First-principles data

Hf2MoIn [Fm-3m] by r2SCAN meta-GGA → D_calc 11.97 g/cm3, ΔE vs. competing phases 119 meV per atom, total density of states (TDOS) at E_F 0.52 per eV per atom
SrAg2Te2(100) slab [I4/mmm], 8.4 Å thick film by HISS → calculated smallest valence-to-conduction band gap at the same k-point 1.253 eV
BiGa2Te3 [Immm] by RPBE (remark: on (001)) → RPBE electric double-layer capacitance 16.4 μF/cm², RPBE potential of zero charge U_PZC -0.26 V
Y4Au3In [P4/mmm] by r2SCAN meta-GGA → average volume of yttrium atoms by Bader partitioning 16.2 Å^3, average volume of gold atoms by Bader partitioning 31.7 Å^3, average volume of indium atoms by Bader partitioning 32.0 Å^3
InGa8Al7As8P8 [P1] by r2SCANh → calculated band gap including spin-orbit coupling 1.97 eV, D_calc 4.07 g/cm3, ΔE vs. competing phases 39 meV per atom
ScCuZnIn [F-43m] by r2SCAN meta-GGA → Bader partial charge averaged over Sc sites 1.44 e, Bader partial charge averaged over Cu sites -0.73 e, Bader partial charge averaged over Zn sites -0.53 e, Bader partial charge averaged over In sites -0.18 e
InGa2N3 [Cmc21], Ga vacancy by r2SCAN with HSE06 band edges (remark: further charges may be stable) → zero-phonon line (ZPL) for electron capture at q = +2 1.11 eV, E_rel (e⁻ capture at q = +2) 0.76 eV, mean phonon energy of the q → q − 1 electron-capture transition with q = +2 45 meV, HR factor S, lower limit (e⁻ capture, charge state +2) 16.8, configuration-coordinate crossing-point barrier for electron capture by the +2 charge state 0.04 eV
MgFe6Ge6 [P6/mmm] by r2SCAN meta-GGA (remark: metallic, and in good metals electrons carry most of the heat) → K/μ 1.71, speed of longitudinal sound waves 5.55 km s⁻¹, transverse acoustic velocity 3.18 km s⁻¹, average sound velocity 3.54 km s⁻¹, Θ_D 438 K, minimum lattice thermal conductivity κ_min 1.2 W m⁻¹ K⁻¹
MgSc5Cu6 [Immm] by optPBE-vdW (remark: doubtful: it includes the strain energy of another functional's geometry) → formation energy per atom -0.3 eV per atom
a-Si0.44Ca0.4Al0.16Ox by r2SCAN+rVV10 (remark: a learned potential made the glass) → harmonic specific heat at 100 K 0.291 J g⁻¹ K⁻¹, harmonic specific heat at 150 K 0.446 J g⁻¹ K⁻¹, harmonic specific heat at 200 K 0.567 J g⁻¹ K⁻¹, harmonic specific heat at 250 K 0.662 J g⁻¹ K⁻¹, harmonic specific heat at 300 K 0.739 J g⁻¹ K⁻¹, harmonic specific heat at 400 K 0.849 J g⁻¹ K⁻¹
Ti4VC5 [C2/m] by r2SCAN with the coupling to phonons → linear specific heat coefficient γ_el (r2SCAN, incl. any SOC correction) 7.60 mJ/(mol K²)
V5Si [Cmmm] by r2SCAN meta-GGA → bulk modulus B 183 GPa